Simulation summary

Compound & Symmetry & Functional & Remark & Magnetic moment [μB per atom] \\
\hline
F3 Ge1 K1 & P2_1/m & HSE06+D3 & - & 0.00 \\
Ga1 H3 Na1 & C2/m & r2SCAN & - & 0.00 \\
Li1 Mn1 O4 Rh1 & Imma & r2SCAN+U+rVV10 & the magnetic order is undecided & 0.43 \\
Ge1 O6 Sr2 Tc1 & P2/c & r2SCAN & - & 0.00 \\
B1 N1 Ni1 Sr1 & P4/nmm & r2SCAN & - & 0.00 \\
HgReCl6 & R3 & r2SCAN+rVV10 & - & 0.00 \\
H3 Lu1 Rh1 & Pm-3m & PBE & - & 0.00 \\
Re2 Zn1 & P6_3/mmc & r2SCAN & - & 0.00 \\